Computed values

Au-Pb-Bi compound Au3PbBi2 (P-6m2) by r2SCAN → volume per atom 26.3 Å³ per atom